First-principles data

K4AuO4 in #87 was studied in r2SCAN, where its μ_Au equals 0.24 μB and its μ_O equals 0.16 μB.

Pb2InNpCl8 in P2/m was studied in r2SCAN+U, where its μ_Np equals 3.70 μB.

Within r2SCAN, TiVCrMn in P4mm is found to have a μ_Ti of -0.68 μB, a μ_V of -1.69 μB, a μ_Cr of 2.03 μB and a μ_Mn of 2.71 μB.

Within r2SCAN+U, K3FeTa2O9 in P-3m1 is found to have a μ_Fe of 4.05 μB.

Cs3U3SnS8 in #166 was studied in r2SCAN+rVV10, where its μ_U equals 2.15 μB.

Within r2SCAN, EuAgAs in #194 is found to have a μ_Eu of 6.89 μB and a μ_As of -0.06 μB.

Within r2SCAN, V4MoCr3 in #47 is found to have a μ_Mo of 0.22 μB.

Within r2SCAN+rVV10, Cs3InPu2Br9 in #12 is found to have a μ_Pu of 5.15 μB.

La2Mn3FeSi4 in #115 was studied in r2SCAN, where its μ_La equals 0.05 μB and its μ_Fe equals -1.18 μB.

orthorhombic GdTiO3 was studied in r2SCAN, where its μ_Gd equals 6.80 μB and its μ_Ti equals -0.62 μB.

Rb2CeInBr6 in #14 was studied in r2SCAN+U, where its μ_Ce equals 1.01 μB.

Within r2SCAN, BaSrCa2Ni in #123 is found to have a μ_Ba of 0.16 μB and a μ_Ni of 0.36 μB.

Within r2SCAN, Sr2Ni3IrGe4 in #115 is found to have a μ_Ir of 0.07 μB.

Within r2SCAN, CrMnAs2 in P-3m1 is found to have a μ_Cr of 3.15 μB, a μ_Mn of 3.84 μB and a μ_As of -0.20 μB.

Within r2SCAN+rVV10, KMn2Cr3Te8 in #12 is found to have a μ_Mn of 4.13 μB.

Cs2MoBrCl6 in #2 was studied in r2SCAN+U+rVV10, where its μ_Mo equals 1.36 μB and its μ_Br equals -0.52 μB.

K2CrU2Se6 in #12 was studied in r2SCAN+rVV10, where its μ_Cr equals 3.15 μB and its μ_U equals 2.29 μB.

EuAg in #62 was studied in r2SCAN, where its μ_Eu equals 6.93 μB.

Within r2SCAN+U, MgVSiO5 in #9 is found to have a μ_V of 0.75 μB.

NiS2O6F2 in P-3 was studied in r2SCAN+U+rVV10, where its μ_Ni equals 1.75 μB.

Within r2SCAN+rVV10, C12H11Br2CuN3 in #4 is found to have a μ_Cu of 0.61 μB.

CaVP4O12 in #15 was studied in r2SCAN+U, where its μ_V equals 2.27 μB.

Within r2SCAN, YZrCu2Ga2 in #187 is found to have a μ_Y of 0.14 μB, a μ_Zr of 0.16 μB and a μ_Cu of 0.03 μB.

Within r2SCAN, Rb2K3PuO6 in #12 is found to have a μ_Pu of 1.20 μB.

La2CoCrO6 in R-3 was studied in r2SCAN+U, where its μ_Co equals 0.06 μB and its μ_Cr equals 2.38 μB.

Within r2SCAN, BaRhZnIn2 in P4/mmm is found to have a μ_Ba of 0.06 μB and a μ_Rh of 0.08 μB.

NaCeP2O7 in #62 was studied in r2SCAN+U, where its μ_Ce equals 0.95 μB.

Within r2SCAN, TaFeRhPt in #47 is found to have a μ_Ta of -0.45 μB, a μ_Fe of 2.61 μB, a μ_Rh of 0.11 μB and a μ_Pt of 0.05 μB.

Within r2SCAN+U, VSi2O6 in #61 is found to have a μ_V of 0.78 μB.

Within r2SCAN+U, LiWP2O7 in #4 is found to have a μ_W of 1.52 μB.

Within r2SCAN+rVV10, K3Ce3SnSe8 in #166 is found to have a μ_Ce of 0.86 μB.

CuNiMnTe3 in #11 was studied in r2SCAN+rVV10, where its μ_Ni equals -0.67 μB and its μ_Mn equals 3.83 μB.